Simulation summary

- bismuth nickel cobalt oxide (Bi4NiCoO8) (P4/n, tetragonal): r2SCAN+U bulk modulus 60 GPa, modulus of rigidity (G) 30 GPa, Young's modulus E 77 GPa
- Li3MgAu2In2 intermetallic (P-4m2, tetragonal): DFT-r2SCAN bulk modulus 67 GPa, modulus of rigidity (G) 30 GPa, Young's modulus E 78 GPa
- potassium niobium oxide (K3NbO4) (Pmn21, orthorhombic): DFT-r2SCAN bulk modulus 31 GPa, modulus of rigidity (G) 8 GPa, Young's modulus E 22 GPa
- Y3Tc intermetallic (Pnma, orthorhombic): DFT-r2SCAN bulk modulus 59 GPa, modulus of rigidity (G) 27 GPa, Young's modulus E 71 GPa